First-principles data

Ti6AlP2 (P-62m) was studied in r2SCAN, where its energy above the convex hull equals 89 meV atom⁻¹, its cohesive energy per atom equals 5.08 eV per atom, its N(EF) equals 0.37 per eV per atom, its bare electronic specific heat coefficient γ equals 7.83 mJ/(mol K²) and its D_calc equals 4.48 g/cm^3.
V5Ru2Ir (I4/mmm) was studied in r2SCAN, where its energy above the convex hull equals 47 meV atom⁻¹, its cohesive energy per atom equals 5.78 eV per atom, its N(EF) equals 0.89 per eV per atom, its bare electronic specific heat coefficient γ equals 16.80 mJ/(mol K²), its D_calc equals 10.06 g/cm^3 and its energy of formation including the spin-orbit interaction equals -0.402 eV per atom.
Within r2SCAN, AgAu2Zn6 (C2/m) is found to have an energy above the convex hull of 63 meV atom⁻¹, a cohesive energy per atom of 2.16 eV per atom, a N(EF) of 0.28 per eV per atom, a bare electronic specific heat coefficient γ of 5.94 mJ/(mol K²), a D_calc of 10 g/cm^3 and an energy of formation including the spin-orbit interaction of -0.107 eV per atom.
Within r2SCAN+rVV10, CrNiTe2 (P21/c) is found to have an energy above the convex hull of 74 meV atom⁻¹, a cohesive energy per atom of 3.68 eV per atom, a N(EF) of 0.28 per eV per atom, a bare electronic specific heat coefficient γ of 2.60 mJ/(mol K²), a D_calc of 6.85 g/cm^3 and an energy of formation including the spin-orbit interaction of -0.257 eV per atom.